{"compound": "GaMgYGe2", "space_group": "P3m1", "method": "r2SCAN meta-GGA", "formation energy from the elements [eV atom⁻¹]": -0.54}
{"compound": "Sc3SeS2", "space_group": "Immm", "system": "(100) surface, 5.5 Å film", "method": "GGA-PBEsol", "calculated band gap Eg [eV]": 0.00}